Compound & Symmetry & System & Theory & Remark & Result \\
\hline
GaAl$_{7}$O$_{12}$ & R$\bar{3}$ & Ga monovacancy (V$_\text{Ga}$) & r²SCAN with HSE06 band edges & - & no. of unpaired e⁻ (charge -2) 1; no. of unpaired e⁻ (charge -3) 0.00 \\
C7H6N4Zn & C2/c & H vacancy, site 8f at 0.01 0.24 0.88 & r²SCAN+rVV10 with HSE06 band edges & - & no. of unpaired e⁻ (charge +1) 0.00; no. of unpaired e⁻ (charge 0) 1; no. of unpaired e⁻ (charge -1) 0.00 \\
Li3NbO4 & I-43m & Li vacancy & r²SCAN with HSE06 band edges & - & no. of unpaired e⁻ (charge +2) 1; no. of unpaired e⁻ (charge +1) 0.00; no. of unpaired e⁻ (charge 0) 1; no. of unpaired e⁻ (charge -1) 0.00 \\
BT2 (BaTi$_{2}$O$_{5}$) & Pnma & Ti monovacancy (V$_\text{Ti}$), 4c lattice site at (0.15, 0.25, 0.59) in reduced coordinates & r²SCAN with HSE06 band edges & - & no. of unpaired e⁻ (charge +3) 1; no. of unpaired e⁻ (charge +2) 0.00; no. of unpaired e⁻ (charge +1) 1; no. of unpaired e⁻ (charge 0) 0.00; no. of unpaired e⁻ (charge -1) 1 \\
sulvanite Cu$_{3}$VS$_{4}$ & P$\bar{4}$3m & P-on-S substitution (P$_\text{S}$) & r²SCAN with HSE06 band edges & - & no. of unpaired e⁻ (charge 0) 1; no. of unpaired e⁻ (charge -1) 0.00 \\
LaSiBO$_{5}$ & P3$_{1}$ & Be-on-B substitution (Be$_\text{B}$) & r²SCAN with HSE06 band edges & - & no. of unpaired e⁻ (charge +1) 0.00; no. of unpaired e⁻ (charge 0) 1; no. of unpaired e⁻ (charge -1) 0.00 \\
Rb$_{2}$Cd(SeO$_{3}$)$_{2}$ & R$\bar{3}$m & O monovacancy (V$_\text{O}$) & r²SCAN with HSE06 band edges & - & no. of unpaired e⁻ (charge +2) 0.00; no. of unpaired e⁻ (charge +1) 1; no. of unpaired e⁻ (charge 0) 0.00; no. of unpaired e⁻ (charge -1) 1; no. of unpaired e⁻ (charge -2) 0.00 \\
Sr$_{5}$Ti$_{2}$N$_{6}$ & C2/c & C-on-N substitution (C$_\text{N}$), at (0.21, 0.1, 0.43), Wyckoff 8f & r²SCAN with HSE06 band edges & - & no. of unpaired e⁻ (charge 0) 1; no. of unpaired e⁻ (charge -1) 0.00 \\
celestine (strontium sulphate) & Pnma & Na-on-Sr substitution (Na$_\text{Sr}$) & r²SCAN with HSE06 band edges & - & no. of unpaired e⁻ (charge 0) 1; no. of unpaired e⁻ (charge -1) 0.00 \\
Ba$_{3}$Sb$_{2}$O & Pbam & Cl-on-O substitution (Cl$_\text{O}$) & r²SCAN+rVV10 with HSE06 band edges & further charges may be stable & no. of unpaired e⁻ (charge +1) 0.00; no. of unpaired e⁻ (charge 0) 1 \\
c-trizirconium tetranitride & I$\bar{4}$3d & N monovacancy (V$_\text{N}$) & r²SCAN with HSE06 band edges & further charges may be stable & no. of unpaired e⁻ (charge +3) 0.00; no. of unpaired e⁻ (charge +2) 1; no. of unpaired e⁻ (charge +1) 0.00 \\
Sr2Zn2O2SeS & P3m1 & Li on Zn's site, site 1c at 2/3 1/3 0.26 & r²SCAN with HSE06 band edges & further charges may be stable & no. of unpaired e⁻ (charge 0) 1; no. of unpaired e⁻ (charge -1) 0.00 \\
Ba2MgC6O6N6 & R-3 & La on Ba's site & r²SCAN with HSE06 band edges & further charges may be stable & no. of unpaired e⁻ (charge +1) 0.00; no. of unpaired e⁻ (charge 0) 1 \\
high-temperature lanthanum orthoborate & - & interstitial O (O$_\text{i}$) & r²SCAN with HSE06 band edges & further charges may be stable & no. of unpaired e⁻ (charge +1) 1; no. of unpaired e⁻ (charge 0) 0.00; no. of unpaired e⁻ (charge -2) 0.00 \\
Tb$_{3}$Cu$_{3}$Sb$_{4}$ & I$\bar{4}$3d & O-on-Sb substitution (O$_\text{Sb}$) & r²SCAN with HSE06 band edges & - & no. of unpaired e⁻ (charge +1) 0.00; no. of unpaired e⁻ (charge 0) 1 \\
CuBeGaSe$_{3}$ & Cm & Be monovacancy (V$_\text{Be}$) & r²SCAN with HSE06 band edges & further charges may be stable & no. of unpaired e⁻ (charge -1) 1; no. of unpaired e⁻ (charge -2) 0.00 \\
hafnium titanate (HfTiO$_{4}$) & P2/c & Ti monovacancy (V$_\text{Ti}$) & r²SCAN with HSE06 band edges & - & no. of unpaired e⁻ (charge +4) 2; no. of unpaired e⁻ (charge +2) 0.00; no. of unpaired e⁻ (charge +1) 1; no. of unpaired e⁻ (charge 0) 0.00; no. of unpaired e⁻ (charge -4) 0.00 \\